DFT results

Within DFT-HSE06, orthorhombic Cs5SbO4F2 (space group Amm2) is found to have a theoretical Eg (direct) of 4.68 eV, a theoretical band-gap energy (incl. SOC) of 4.67 eV and a theoretical direct band gap with SOC of 4.67 eV.
Within WC, rhombohedral Li4NCl (space group R-3m) (ε_biax = +3% in the (10-10) plane, all other strains zero) is found to have a theoretical minimum direct band gap of 1.554 eV.
monoclinic PdAg8Au3 (space group P2/m) was studied in DFT-r2SCAN, where its optical absorption per unit volume of a small spherical particle in water between 400 and 700 nm equals 36 μm²/μm³ and its optical absorption per unit volume of a small spherical particle in water between 700 and 1350 nm equals 1.6 μm²/μm³.
tetragonal FePdAl2 (space group P4/mmm) was studied in DFT-PBEsol, where its bulk modulus equals 184 GPa.
orthorhombic HfFeZn2Ag2 (space group Imm2) (periodic 1/1 multilayer) was studied in DFT-r2SCAN, where its density of states within about 0.4 eV of the Fermi energy equals 0.498 states/eV per atom, its spin polarization near EF equals -62.92 %, its Hill-averaged shear modulus GH equals 55.62 GPa, its Hill Young's modulus EH equals 144.8 GPa, its Γ-point frequency of the computational cell's topmost phonon branch equals 311.4 cm⁻¹ and its maximum local spin moment equals 2.980 μB.
Within r2SCAN+rVV10, (Al2O3)0.419(La2O3)0.291(BaO)0.291 glass (remark: a learned potential made the glass) is found to have a Cahill-Pohl lower limit to the thermal conductivity at 300 K of 0.81 W m-1 K-1, a high-temperature limit of the Cahill-Pohl minimum thermal conductivity of 0.89 W m-1 K-1, a P-wave velocity VP of 4.87 km/s and a transverse sound velocity of 2.51 km/s.
Measurements on Ni2B (I4/mcm) find a formation enthalpy of -63.8 kJ/mol (tetragonal, 298 K). tetragonal Ni2B (space group I4/mcm) was studied in AM05, where its formation energy per atom equals -0.37 eV/atom.
Within r2SCAN+rVV10, Tl2U2ZrSe6 (space group C2/m) is found to have a magnetic moment on the uranium atom of 2.51 μB and a magnetic moment on the zirconium atom of 0.22 μB.
Within DFT-r2SCAN, monoclinic BaZnB2O5 (space group C2) is found to have a mean Ba Bader volume of 23.8 Å³, a mean Zn Bader volume of 11.6 Å³, a mean B Bader volume of 1.7 Å³ and a mean O Bader volume of 15.9 Å³.
LaInF6 (space group Fm-3m) was studied in DFT-HSE06, where its ε∞ equals 1.90, its refractive index equals 1.38, its n_max − n_min equals 0.000, its below-bandgap Fresnel reflectance equals 0.025 and its αe equals 9.40 Å³ per formula unit.
Within DFT-r2SCAN, BaLi2Pd (space group Cmcm) is found to have an average volume per atom of 25.5 Å^3/atom.
Within r2SCAN+SOC, cubic VCo (space group Pm-3m) (uniaxial strain ε = -1.5% along [111]) is found to have a density of states within about 0.2 eV of the Fermi energy of 0.537 states/eV per atom, a maximum local spin moment of 1.462 μB and a max. abs. orbital moment on a single atom of 0.038 μB.
Within SevenNet-l3i5 (machine-learned potential), tetragonal SrMgO2 (space group P4/nmm) (remark: doubtful: the cell is unstable against strain in DFT) is found to have a single-crystal elastic constant C11 of -596.6 GPa, a single-crystal elastic constant C12 of 855.7 GPa, a single-crystal elastic constant C13 of 35.29 GPa, a single-crystal elastic constant C33 of 170.4 GPa and a single-crystal elastic constant C44 of 41.57 GPa.
Within r2SCAN+rVV10 with HSE06 band edges, the phosphorus self-interstitial in orthorhombic In4As3P (space group Pmm2) (Δμ at the growth limit of lowest defect ΔHf) is found to have a formation energy in the +2 charge state with the Fermi level at the valence band maximum of 2.56 eV, a formation energy in the +1 charge state with the Fermi level at the valence band maximum of 2.26 eV, a formation energy in the 0 charge state with the Fermi level at the valence band maximum of 2.88 eV and a formation energy in the -1 charge state with the Fermi level at the valence band maximum of 3.70 eV.
Within r2SCAN+rVV10, a random alloy of Hf0.857Pt0.143Se2 (space group P-3m1) is found to have an average Hf–Se bond length of 2.67 angstrom and an average Pt–Se bond length of 2.56 angstrom.
orthorhombic USnTe4 (space group Cmc2_1) was studied in r2SCAN+rVV10, where its in-plane mh* equals 0.98 m_e, its DOS effective mass m*_DOS (holes) equals 1.0 m_e, its effective density of states in the valence band at 300 K equals 2.7e+19 cm^-3, its valence-band separation Ev1 − Ev2 within the VBM spin channel equals 0.00 eV and its E_VBM − E_VBM(opposite spin) equals 0.03 eV.
monoclinic Hf4N3 (space group C2/m) was studied in DFT-r2SCAN, where its average volume per atom equals 13.2 Å^3/atom.
Within DFT-r2SCAN, monoclinic Cr2RuRh (space group Cm) is found to have a magnetic moment on the ruthenium atom of 0.09 μB.
tetragonal YLi5F8 (space group I-4m2) was studied in DFT-PBEsol (remark: doubtful), where its directionally averaged hole effective mass (harmonic mean) equals 3.760 m_e.
Within DFT-HSE06, PrMn2O5 (space group Pbam) (remark: 4f levels left out) is found to have a theoretical Eg (direct) of 3.15 eV.
ZrCoBi(110) on top of As2Se3(010) was studied in r2SCAN+rVV10, where its W_sep equals 1.41 J m⁻², its shortest nearest-neighbor distance across the interface equals 2.32 angstrom and its dipole-induced potential shift at the interface equals -0.661 eV.
Within r2SCAN+rVV10, trigonal Ba3TeSe2 (space group P-3m1) is found to have a Ba root mean square displacement (1D RMSD) at 0 K of 0.040 angstrom, a Te root mean square displacement (1D RMSD) at 0 K of 0.041 angstrom and a Se root mean square displacement (1D RMSD) at 0 K of 0.047 angstrom.
monoclinic In2Ti2O7 (space group C2/m) was studied in r2SCAN (on a learned potential's structures, which DFT didn't relax again where its forces were small, with any size correction from that potential's own relaxations), where its hydrogen interstitial migration energy for three-dimensional diffusion equals 0.618 eV.
Within DFT-r2SCAN, orthorhombic Zr3HfTi2GeSi2 (space group Amm2) is found to have a crystallographic density Dx of 6.805 g/cm3, an average nearest-neighbor distance of 2.694 angstrom, a cell length a of 3.718 angstrom, a b of 12.34 angstrom, a lattice parameter c of 7.197 angstrom and a mean bond length at the Ti site for 12-fold coordination of 2.963 angstrom.
Within DFT-r2SCAN, tetragonal Pt8Be (space group I4/mmm) is found to have an energy relative to competing phases of 53 meV atom⁻¹ and an electronic DOS g(EF) of 0.80 per eV per atom.
Conduction electrons in cubic Ba2BiInO6 (space group Fm-3m) was studied in HSE06+SOC, where its 600 K Seebeck coefficient when doped to 1e+18 carriers per cubic centimeter equals -341 μV K⁻¹, its 600 K Seebeck coefficient when doped to 1e+19 carriers per cubic centimeter equals -160 μV K⁻¹ and its 600 K Seebeck coefficient when doped to 1e+20 carriers per cubic centimeter equals -48 μV K⁻¹.
Within r2SCAN+rVV10, monoclinic GeAsP (space group C2) (temp. 300 K) is found to have a lattice thermal conductivity along the a axis of 5.4 W m-1 K-1, a lattice thermal conductivity along the b axis of 22 W m-1 K-1 and a κL along c of 21 W m-1 K-1.
Within DFT-r2SCAN, MoCo2Ni (space group I4/mmm) (remark: metallic, and in good metals electrons carry most of the heat) is found to have a bulk-to-shear modulus ratio of 2.63, a longitudinal sound velocity of 5.96 km/s, a S-wave velocity VS of 2.99 km/s, a mean sound speed of 3.36 km/s, a Debye temperature TD of 436 K and a minimum lattice thermal conductivity of 1.3 W m-1 K-1.
Ba on Zn's site in Ba3ZnNb2O9 (space group P-3m1) was studied in DD-RSH-CAM, where its ε(0/2+) − Ev equals 2.21 eV and its Ec − ε(0/2+) equals 3.16 eV.
Within SevenNet-l3i5 (machine-learned potential), monoclinic Ga4N2PSb (space group Cm) is found to have a minimum optical phonon frequency ω_min at the Γ point (imaginary modes negative) of 51.65 cm⁻¹.
monoclinic Ba2VSe5 (space group Cm) was studied in r2SCAN+rVV10, where its G equals 15.8 GPa, its Young's modulus equals 41.1 GPa, its Poisson's ratio (μ) equals 0.30, its crystallographic density Dx equals 5.02 g/cm3, its hydrostatic bulk modulus equals 34.5 GPa and its universal anisotropy index A^U equals 0.60.
La3NiAg (space group C2/m) was studied in DFT-r2SCAN, where its orbital-resolved DOS at EF for La 5d (eV⁻¹ per La atom) equals 1.17, its orbital-resolved DOS at EF for La 4f (eV⁻¹ per La atom) equals 0.11, its orbital-resolved DOS at EF for Ni 3d (eV⁻¹ per Ni atom) equals 0.30 and its orbital-resolved DOS at EF for Ag 4d (eV⁻¹ per Ag atom) equals 0.070.